Q: What does r2SCAN+U give for Ti4VO8 (space group P1, #1)?
A: The principal EFG component V_zz at the V site is -2.98 ×10²¹ V/m², the EFG asymmetry parameter η at the V site is 0.14, the size of the V NMR quadrupolar coupling C_Q is 3.75 MHz and the highest-frequency V NQR line is 0.802 MHz.